Simulation summary

At the r2SCAN level, N migration by the vacancy mechanism in Sc2O3 (Ia-3) (bixbyite, on O's site, paired with a vacancy of O, charge +1) shows a migration barrier for 3D diffusion of 1.52 eV and a maximum saddle-point energy of jumps in which the solute moves of 1.38 eV.
According to HSE06, SmSeF (P4/nmm) (at the lattice parameters of SmSF) (remark: doubtful) has a theoretical energy band gap of 0.5 eV.
At the r2SCAN+rVV10 with HSE06 band edges level, Immm K2PtS2(011) on I-42m Cu2ZnGeSe4(001) shows a barrier height for holes going from K₂PtS₂ to Cu₂ZnGeSe₄ of -0.43 eV and a barrier height for electrons going from Cu₂ZnGeSe₄ to K₂PtS₂ of 1.18 eV.
According to r2SCAN+rVV10 with HSE06 band edges, Se vacancy in rock-salt CaSe (Fm-3m) (in the growth that favours it most) (remark: further charges may be stable) has a ΔE_f(q = +2) with the Fermi energy at the VBM of -2.97 eV, a ΔE_f(q = +1) with the Fermi energy at the VBM of -1.78 eV and a ΔE_f(q = 0) with the Fermi energy at the VBM of 0.54 eV.